Simulation summary

Crystal	Space group	Method	Electronic DOS in a window of about ±0.2 eV centered on the Fermi energy [states/eV per atom]
Ca1 Ge1 Ru2 Si1	#107	vdW-DF-cx	0.418